Calculated properties

Calculations on Zn₂AuZr₂ (C2/m) with r²SCAN yield an ε2^inter(0.5 eV) of 70, an ε2^inter(0.75 eV) of 58, an ε2^inter(1 eV) of 44, an ε2^inter(1.25 eV) of 33, an ε2^inter(1.5 eV) of 25 and an ε2^inter(2 eV) of 18.
Calculations on Rh₃Zr₂Si (R-3m) with r²SCAN yield an ε2^inter(0.5 eV) of 50, an ε2^inter(0.75 eV) of 39, an ε2^inter(1 eV) of 42, an ε2^inter(1.25 eV) of 37, an ε2^inter(1.5 eV) of 34 and an ε2^inter(2 eV) of 29.
Calculations on Rh₄La₃Si₄ (Immm) with r²SCAN yield an ε2^inter(3 eV) of 14 and an ε2^inter(5 eV) of 8.2.
Calculations on Ga₂Pd₄Li₃ (P-3m1) with r²SCAN yield an ε2^inter(3 eV) of 7.1 and an ε2^inter(5 eV) of 3.7.
With r²SCAN, we obtain for ScZrPd2 (Fm-3m) an ε2^inter(0.5 eV) of 51, an ε2^inter(0.75 eV) of 18, an ε2^inter(1 eV) of 13, an ε2^inter(1.25 eV) of 16, an ε2^inter(1.5 eV) of 16 and an ε2^inter(2 eV) of 8.0.
With r²SCAN, we obtain for VMo2Si (P42/mmc) an ε2^inter(0.5 eV) of 55, an ε2^inter(0.75 eV) of 47, an ε2^inter(1 eV) of 42, an ε2^inter(1.25 eV) of 38, an ε2^inter(1.5 eV) of 41 and an ε2^inter(2 eV) of 38.
Calculations on Y6Sn2BiTe3 (C2/m) with r²SCAN+rVV10 yield an ε2^inter(0.5 eV) of 0.57, an ε2^inter(0.75 eV) of 2.1, an ε2^inter(1 eV) of 7.4, an ε2^inter(1.25 eV) of 10, an ε2^inter(1.5 eV) of 12 and an ε2^inter(2 eV) of 11.
With r²SCAN, we obtain for In₂AgBa₂ (C2/m) an ε2^inter(0.5 eV) of 30, an ε2^inter(0.75 eV) of 29, an ε2^inter(1 eV) of 27, an ε2^inter(1.25 eV) of 27, an ε2^inter(1.5 eV) of 27 and an ε2^inter(2 eV) of 20.
With r²SCAN, we obtain for Zr5Ru (P4/mmm) an ε2^inter(3 eV) of 16 and an ε2^inter(5 eV) of 9.5.
With r²SCAN, we obtain for Ga₃Au₄AgY₂ (P-4m2) an ε2^inter(0.5 eV) of 94, an ε2^inter(0.75 eV) of 52, an ε2^inter(1 eV) of 28, an ε2^inter(1.25 eV) of 16, an ε2^inter(1.5 eV) of 17 and an ε2^inter(2 eV) of 8.6.
With r²SCAN+U, we obtain for perovskite FeCaO₃ (Pnma) an ε2^inter(3 eV) of 8.2 and an ε2^inter(5 eV) of 1.2.
Calculations on GaAg₃La₂ (Pmm2) with r²SCAN yield an ε2^inter(0.5 eV) of 79, an ε2^inter(0.75 eV) of 54, an ε2^inter(1 eV) of 41, an ε2^inter(1.25 eV) of 25, an ε2^inter(1.5 eV) of 20 and an ε2^inter(2 eV) of 15.
Calculations on HfMoCo4 (F-43m) with r²SCAN yield an ε2^inter(3 eV) of 26 and an ε2^inter(5 eV) of 7.5.
Calculations on AuAg₂La₃ (Cmmm) with r²SCAN yield an ε2^inter(3 eV) of 6.1 and an ε2^inter(5 eV) of 6.6.
With r²SCAN, we obtain for Ni₃Co₃Ta₂ (Pmmm) an ε2^inter(0.5 eV) of 22, an ε2^inter(0.75 eV) of 25, an ε2^inter(1 eV) of 31, an ε2^inter(1.25 eV) of 36, an ε2^inter(1.5 eV) of 42 and an ε2^inter(2 eV) of 46.
Calculations on ZnPd₂RhSc₄ (R-3m) with r²SCAN yield an ε2^inter(0.5 eV) of 84, an ε2^inter(0.75 eV) of 39, an ε2^inter(1 eV) of 22, an ε2^inter(1.25 eV) of 13, an ε2^inter(1.5 eV) of 9.5 and an ε2^inter(2 eV) of 7.3.
Calculations on Ti3VC2As2 (P3m1) with r²SCAN yield an ε2^inter(3 eV) of 15 and an ε2^inter(5 eV) of 12.
With r²SCAN+rVV10, we obtain for Au₄Ba₃Sb₄ (Immm) an ε2^inter(3 eV) of 11 and an ε2^inter(5 eV) of 7.0.
Calculations on SnInY₄C₂ (P-6m2) with r²SCAN yield an ε2^inter(3 eV) of 6.5 and an ε2^inter(5 eV) of 8.8.
With r²SCAN+rVV10, we obtain for CeAgSb2 (P4/nmm) an ε2^inter(0.5 eV) of 44, an ε2^inter(0.75 eV) of 20, an ε2^inter(1 eV) of 17, an ε2^inter(1.25 eV) of 16, an ε2^inter(1.5 eV) of 16 and an ε2^inter(2 eV) of 17.
With r²SCAN, we obtain for Pd₁₇Ca₂ (R-3m) an ε2^inter(3 eV) of 11 and an ε2^inter(5 eV) of 4.9.
Calculations on RbRhIrSb2 (I-4m2) with r²SCAN+rVV10 yield an ε2^inter(0.5 eV) of 5.0, an ε2^inter(0.75 eV) of 8.1, an ε2^inter(1 eV) of 8.0, an ε2^inter(1.25 eV) of 8.3, an ε2^inter(1.5 eV) of 9.6 and an ε2^inter(2 eV) of 15.
Calculations on Al₆PdCa₂ (P-3m1) with r²SCAN yield an ε2^inter(0.5 eV) of 64, an ε2^inter(0.75 eV) of 49, an ε2^inter(1 eV) of 49, an ε2^inter(1.25 eV) of 42, an ε2^inter(1.5 eV) of 33 and an ε2^inter(2 eV) of 17.
Calculations on ZrCu4Si2 (P42/mnm) with r²SCAN yield an ε2^inter(0.5 eV) of 68, an ε2^inter(0.75 eV) of 49, an ε2^inter(1 eV) of 36, an ε2^inter(1.25 eV) of 27, an ε2^inter(1.5 eV) of 20 and an ε2^inter(2 eV) of 16.
With r²SCAN, we obtain for ZnPtRh₂ (I-4m2) an ε2^inter(0.5 eV) of 113, an ε2^inter(0.75 eV) of 79, an ε2^inter(1 eV) of 60, an ε2^inter(1.25 eV) of 55, an ε2^inter(1.5 eV) of 42 and an ε2^inter(2 eV) of 36.
With r²SCAN, we obtain for Mg₂YLa₂ (Cmmm) an ε2^inter(0.5 eV) of 52, an ε2^inter(0.75 eV) of 49, an ε2^inter(1 eV) of 49, an ε2^inter(1.25 eV) of 44, an ε2^inter(1.5 eV) of 33 and an ε2^inter(2 eV) of 19.
Calculations on SnLaS₃ (Pnma) with r²SCAN yield an ε2^inter(3 eV) of 6.9 and an ε2^inter(5 eV) of 13.
With r²SCAN, we obtain for CuAu4Si (P4/mmm) an ε2^inter(0.5 eV) of 80, an ε2^inter(0.75 eV) of 41, an ε2^inter(1 eV) of 29, an ε2^inter(1.25 eV) of 24, an ε2^inter(1.5 eV) of 16 and an ε2^inter(2 eV) of 7.8.
With r²SCAN, we obtain for Cu₄TiHf₂Si₄ (Immm) an ε2^inter(3 eV) of 16 and an ε2^inter(5 eV) of 11.
With r²SCAN, we obtain for Ir₃GdB₂ (P6/mmm) an ε2^inter(3 eV) of 16 and an ε2^inter(5 eV) of 11.
With r²SCAN+rVV10, we obtain for Bi₂GaCa₂ (Cmc2₁) an ε2^inter(0.5 eV) of 1.4, an ε2^inter(0.75 eV) of 4.3, an ε2^inter(1 eV) of 6.0, an ε2^inter(1.25 eV) of 6.4, an ε2^inter(1.5 eV) of 9.9 and an ε2^inter(2 eV) of 18.
With r²SCAN, we obtain for Cu₂HoSi₂ (I4/mmm) an ε2^inter(3 eV) of 15 and an ε2^inter(5 eV) of 9.9.